When a Fe-on-Be substitution (Fe(Be)) in BeCN2 in I-42d is calculated with HSE, the transition level above valence band (+1/0) is 1.26 eV, the transition level below conduction band (+1/0) is 4.54 eV, the transition level above valence band (0/-1) is 4.41 eV, the transition level below conduction band (0/-1) is 1.40 eV, the transition level above valence band (-1/-2) is 5.22 eV and the transition level below conduction band (-1/-2) is 0.58 eV.
We ran r²SCAN on Co8Ge in I4/mmm and found that its plasma frequency is 5.10 eV, its rms Fermi velocity is 4.25 ×10⁵ m/s, its resistivity times mean free path is 11.0 ×10⁻¹⁶ Ω m², its lowest plasma frequency is 4.75 eV, its highest plasma frequency is 5.73 eV and its resistivity times mean free path along best axis is 7.39 ×10⁻¹⁶ Ω m².
When BaPd5Bi2 in Immm is calculated with r²SCAN, the field gradient Vzz (Ba) is 4.67 ×10²¹ V/m², the field gradient's asymmetry (Ba) is 0.11, the quadrupole coupling size (Ba) is 26.6 MHz, the highest NQR line (Ba) is 13.3 MHz, the field gradient Vzz (Bi) is -43.6 ×10²¹ V/m² and the field gradient's asymmetry (Bi) is 0.76.
We ran r2SCAN with HSE06 band edges on SiO2 covered by Pt3Sn (remark: a learned potential made the glass; doubtful) and found that its hole barrier is 4.517 eV.
We ran r²SCAN on U2PtCu3Si4 in P-4m2 and found that its states at Fermi level with spin-orbit coupling is 0.45 per eV per atom.
We ran r²SCAN on Pd2AuBi in P4/mmm and found that its reflectance (450 nm) is 59 %, its reflectance (550 nm) is 61 %, its reflectance (633 nm) is 61 % and its reflectance (650 nm) is 61 %.
We ran HSE on BaCu2O4 in C2/m (temperature: 300) and found that its lattice thermal conductivity along c at 300 K by the Boltzmann equation in HSE06 is 1.84 W/(m K).
We ran r²SCAN on BaCu2(TeO3)2Cl2 in P2_1 and found that its bulk modulus is 45 GPa.
We ran r2SCAN+U on Li6CuB4O10 in P-1 and found that its energy of formation is -2.41 eV per atom.
When PdSi2 in Fm-3m is calculated with LDA, the density of states within about 0.2 eV of the Fermi level is 0.307 states/eV per atom and the mean Fermi velocity is 8.009 10⁵ m/s.
We ran r2SCAN+rVV10 on NdPt2(110) on top of ZrSi2(001) and found that its work of separation is 3.07 J/m², its shortest distance across is 2.33 Å and its contact potential is -0.51 eV.
We ran r²SCAN on Sm2CoGa8 in P4/mmm and found that its states at the Fermi level is 0.35 per eV per atom.
When Ba2SrYO4 in P2/m is calculated with r²SCAN, the unscreened plasma energy of free electrons is 3.55 eV, the least unscreened plasma energy over polarisations is 2.59 eV, the lowest plasmon is 2.11 eV, the width of clear window above plasmon is 2.80 eV, the sunlight absorbed by an opaque piece is 58 % and the daylight through a 10 nm film is 90 %.
When V2GaC in R3m is calculated with GGA-PBEsol, the resistivity at 300 K is 15.4 μΩ cm.
We ran rev-vdW-DF2 on YGeS in I4/mmm and found that its density of states within about 0.2 eV of the Fermi level is 0.345 states/eV per atom.
We ran LDA on K2N2Cl in C2/m (+2.25% strain along the [100] axis, no transverse cell relaxation) and found that its density of states within about 0.2 eV of the Fermi level is 0.498 states/eV per atom, its energy relative to the unstrained cell is 1.724 meV/atom and its uniaxial stress, positive in tension is 1.099 GPa.
When B20 RuGe in P2_13 is calculated with r²SCAN, the energy of the cheapest swap of two unlike atoms is 2.65 eV.
When TlLaZnSe3 in Cmcm is calculated with r2SCAN+rVV10, the electrons per atom (filled shells, Zn 3d) is 10, the band centre from the valence band top (filled shells, Zn 3d) is -6.59 eV, the electrons per atom (filled shells, Se 4p) is 4.8 and the band centre from the valence band top (filled shells, Se 4p) is -1.86 eV.
When Hf6VMoSi4 in C2/m is calculated with GGA-PBEsol, the bulk modulus is 154 GPa.
When MgB2S4O16 in C2/c is calculated with r²SCAN, the volume is 11.8 Å³ per atom.
When TiGe6NbMoF24 in P-1 is calculated with r2SCAN+U+rVV10, the bulk modulus is 19 GPa.
We ran HSE on a random substitutional alloy of BaAgPSb (26.7% Sb) in P6_3/mmc and found that its calculated least direct gap is 1.14 eV and its calculated gap bowing is -0.21 eV.
We ran r²SCAN on Ti5Al2Sn in I4/mmm and found that its plasma frequency is 2.68 eV, its rms Fermi velocity is 2.55 ×10⁵ m/s, its lowest plasma frequency is 2.15 eV and its highest plasma frequency is 2.91 eV.
When O vacancy in Mg2CdO3 in P-3m1 (site 2d at 1/3 2/3 0.81, in the growth that favours it most) is calculated with r2SCAN with HSE06 band edges (remark: further charges may be stable), the formation energy with Fermi level at valence band top (charge +2) is -2.69 eV, the formation energy with Fermi level at valence band top (charge +1) is -0.61 eV and the formation energy with Fermi level at valence band top (charge 0) is 1.78 eV.
We ran r²SCAN on FePd4Cu5 in P4/mmm and found that its mean Bader charge (Fe) is 0.51 e, its mean Bader charge (Pd) is -0.30 e and its mean Bader charge (Cu) is 0.14 e.
When Ba3SrNi in Pm-3m is calculated with r²SCAN, the plasma frequency is 2.54 eV, the rms Fermi velocity is 4.07 ×10⁵ m/s and the resistivity times mean free path is 32.0 ×10⁻¹⁶ Ω m².
We ran HSE on AgNiPdF6 in P4_2nm and found that its sizes of the largest moments within atomic spheres (Ni) is 1.75 μB, its sizes of the largest moments within atomic spheres (Pd) is 1.37 μB and its sizes of the largest moments within atomic spheres (Ag) is 0.59 μB.
When RbMnP in P4/nmm (absolute temperature 600 K) is calculated with r2SCAN+rVV10, the lattice thermal conductivity is 2.7 W/(m K), the isotopically pure lattice thermal conductivity is 2.7 W/(m K), the lattice thermal conductivity in 100 nm grains is 2.0 W/(m K), the lattice thermal diffusivity is 1.6 mm²/s, the isochoric heat capacity is 1.70 MJ/(m³ K) and the heat capacity weighted anharmonic linewidth percent of frequency is 2.3.
When MgFePt2 in P4/mmm is calculated with r²SCAN, the mean Bader basin volume (Mg) is 5.3 Å³, the mean Bader basin volume (Fe) is 9.6 Å³ and the mean Bader basin volume (Pt) is 22.2 Å³.
We ran r²SCAN on Fe2NiIr in Cmmm and found that its electrons per atom (filled shells, Fe 3d) is 6.5, its band centre from the Fermi level (filled shells, Fe 3d) is -3.59 eV, its electrons per atom (filled shells, Ni 3d) is 8.9, its band centre from the Fermi level (filled shells, Ni 3d) is -1.88 eV, its electrons per atom (filled shells, Ir 5d) is 8.1 and its band centre from the Fermi level (filled shells, Ir 5d) is -3.67 eV.
When LiBC4O8 in Pnma is calculated with r²SCAN, the gap slope with pressure is -4.1 meV/GPa, the calculated gap slope with log volume is 0.08 eV, the calculated least direct gap slope with log volume is 0.15 eV and the hydrostatic bulk modulus is 18.7 GPa.
We ran r²SCAN on ZnO in P6_3mc (absolute temperature 300 K) and found that its cubic forces at classical thermal displacements percent of harmonic is 22, its four phonon percent of heat carrying phonons scattering is 13 and its tunnelling percent of conductivity is 1.